First-principles data

With r2SCAN+rVV10, we obtain for Hf3CBi2 (space group Immm, orthorhombic) an energy above the hull (EAH) of 67 meV atom⁻¹, a cohesive energy Ec of 5.99 eV atom⁻¹, a DOS at EF of 0.49 per eV per atom, a bare electronic specific heat coefficient γ of 6.96 mJ/(mol K²), a mass density of 11.9 g/cm^3 and an energy of formation including the spin-orbit interaction of -0.501 eV atom⁻¹.